| compound | space group | case | theory | intragrain lattice thermal conductivity along a for a grain size of 100 nm [W/mK] | b-axis κ_ph within one 100 nm crystallite [W/mK] | intragranular κ_lat along the c axis (grain size 100 nm) [W/mK] |
|---|---|---|---|---|---|---|
| TlBiP2S6 | P21 | at 300 K | r2SCAN | 0.35 | 0.36 | 0.33 |
| Ba2CuP2O8 | #12 | at a temperature of 300 K | r2SCAN | 2.0 | 2.7 | 1.9 |
| Ca2TaMoO6 | P21/c | at 300 K | r2SCAN+U | 4.4 | 4.2 | 4.3 |
| TiO2-II | Pbcn | at 600 K | r2SCAN | 3.7 | 2.7 | 4.4 |